Simulation summary

[r²SCAN+rVV10] Na2SnGeP2 (Pmn21): cell volume (12 atoms) = 278.3 Å³
[DFT-PBEsol] AuCu (Pmmn): cell volume (Z = 2) = 58.19 Å³